formula, symmetry, theory, result
PdGaCrO6, #102, r²SCAN, electron effective mass 0.90 m₀
LaCuIn3, #107, PET-MAD-S 1.6 (machine-learned potential), enthalpy of formation -0.48 eV atom⁻¹
C10H18N2O6Zn2, #14, r2SCAN+rVV10, r.m.s. amplitude of vibration of oxygen parallel to the a axis at 298 K 0.115 Å; rms vibrational amplitude of O in the b direction at 298 K 0.137 Å; rms thermal displacement of O atoms parallel to c at 298 K 0.166 Å
SrSc2O4, #15, r2SCAN + spin-orbit coupling, spin splitting ΔEVB 0.00 meV; α (VB spin splitting) 0.00 eV Å; conduction-electron spin splitting 0.00 meV; spin-splitting parameter α of the conduction band 0.00 eV Å